formula & space group & method & remark & magnetic moment per formula unit [μB] \\
\hline
Cr$_5$O$_9$Cl$_6$ & R3, #146 & r²SCAN+rVV10 & - & 0.00 \\
Al$_2$Os$_4$TaHf & P4/mmm, #123 & r2SCAN & - & 0.00 \\
Au$_2$PbF$_8$ & I$\bar{4}$, #82 & r2SCAN & - & 0.00 \\
Fe5Pd3Pt2 & R-3m & PBEsol & another spin order may be lower & 17.17 \\
ScGdS$_3$ & Pnma, #62 & revPBE & in its own antiferromagnetic order & 0.00 \\
ZnNiSm$_2$O$_6$ & C2/m, #12 & HSE06 & another spin order may be lower & 10.0 \\
MnPd4Cu & P-1 & vdW-DF-cx & - & 0.00 \\
V$_7$Te & Pm$\bar{3}$, #200 & r2SCAN & - & 0.50 \\
Zr$_2$KO$_2$N & P6$_3$/mmc, #194 & r2SCAN & - & 0.00 \\
Ti$_4$Cu$_3$LaO$_{12}$ & Im$\bar{3}$, #204 & r²SCAN+U & - & 2.0 \\
GaMo$_2$N & P6$_3$/mmc, #194 & r2SCAN & - & 0.00 \\
delafossite copper scandium oxide & R$\bar{3}$m, #166 & HSE06 & - & 0.00 \\